DFT results

GePbSn$_2$ (I$\bar{4}$2d)
functional: SevenNet-0 (machine-learned potential)
conventional cell volume (Z = 4): 569.9 Å³
volume per atom: 35.62 Å³

AsCu$_6$Ge (Fm$\bar{3}$m)
functional: r2SCAN
unit cell volume (Z = 4): 403.2 Å³
volume per atom: 12.60 Å³

NiO$_7$P$_2$Sr (P2$_1$/c)
functional: r²SCAN+U
conventional cell volume (Z = 4): 552.2 Å³

NaSbTe$_2$ (R$\bar{3}$m)
functional: r²SCAN+rVV10
conventional cell volume (hexagonal axes): 373.6 Å³
number of atoms in the cell: 12

Co$_4$Pd$_3$ (I4/mmm)
functional: revTPSS
volume of the unit cell (14 atoms): 172.9 Å³
volume per atom: 12.35 Å³

SeZr (P6$_3$mc)
functional: LDA
volume of the unit cell (Z = 2): 90.45 Å³

CMo$_2$Sn$_2$ (P6$_3$/mmc)
functional: PBEsol
volume of the unit cell (10 atoms): 166.4 Å³

Hf$_8$N$_5$ (P$\bar{4}$m2)
functional: r2SCAN
volume of the conventional unit cell: 185.0 Å³
number of atoms in the cell: 13
volume per atom: 14.23 Å³

LiPa2TaO8 (P2)
functional: r2SCAN
volume of the unit cell: 145.0 Å³
number of formula units Z: 1

Ca$_2$InSn (P2$_1$/m)
functional: r2SCAN
volume of the unit cell: 246.2 Å³
number of atoms in the cell: 8
volume per atom: 30.78 Å³

Cs2PbCdO4 (I-4)
functional: r2SCAN
unit cell volume (Z = 2): 349.6 Å³
volume per atom: 21.85 Å³

NbTaZr (P3m1)
functional: SevenNet-0 (machine-learned potential)
conventional cell volume: 59.01 Å³
number of atoms in the cell: 3